DFT results

[PBE] NaAlSn5 (P1): magnetic moment = 0.00 μB/formula unit
[r²SCAN+U] FeSnF4 (P-1): magnetic moment = 0.00 μB/formula unit
[r²SCAN+rVV10] AlZr4Se8 (F-43m): magnetic moment = 0.00 μB/formula unit
[BEEF-vdW] PrAg2Ga2 (I4/mmm) (remark: another spin order may be lower): magnetic moment = 2.56 μB/formula unit
[r2SCAN] Ba2HfSnO6 (Fm-3m): magnetic moment = 0.00 μB/formula unit
[r²SCAN+U] CsMnSbO4 (P4/nmm): magnetic moment = 0.00 μB/formula unit
[PBEsol] SrFe12O19 (P63/mmc): magnetic moment = 18.00 μB/formula unit
[r2SCAN] CePaSi2O8 (I-4m2): magnetic moment = 1.00 μB/formula unit
[LDA] AgCoP (P4/nmm): magnetic moment = 0.00 μB/formula unit
[r2SCAN] MnCo5Pt4 (P-1): magnetic moment = 15.06 μB/formula unit
[r2SCAN] Ag2NiO2 (C2/m) (remark: the magnetic order is undecided): magnetic moment = 0.00 μB/formula unit
[r²SCAN+rVV10] Na3Ag3Bi2 (R-3m): magnetic moment = 0.00 μB/formula unit
[r2SCAN] Mg6Ti2TaO5N4 (P-3m1): magnetic moment = 0.00 μB/formula unit
[r²SCAN+rVV10] Ag2PtBr6 (R-3): magnetic moment = 0.00 μB/formula unit
[PBEsol] USbS (P4/nmm): magnetic moment = 2.53 μB/formula unit
[LDA] ZrIrZn (Cmcm): magnetic moment = 0.00 μB/formula unit
[PBE] VMnFeSi (P4/nmm): magnetic moment = 0.00 μB/formula unit
[PBE] FeAg (P4/mmm): magnetic moment = 2.85 μB/formula unit
[r²SCAN+U] WTeO6 (P-3m1): magnetic moment = 0.00 μB/formula unit
[r2SCAN] LaRh2Sb2 (P4/nmm) (remark: the magnetic order is undecided): magnetic moment = 0.00 μB/formula unit
[LDA] MnFePtNi (P4mm) (remark: not the ground state): magnetic moment = 7.65 μB/formula unit
[PBE] CaUSn6 (Fm-3m): magnetic moment = 0.00 μB/formula unit
[HSE12] EuAl2Ge2 (P-3m1): magnetic moment = 7.01 μB/formula unit
[r2SCAN] RaReF6 (R-3m): magnetic moment = 3.00 μB/formula unit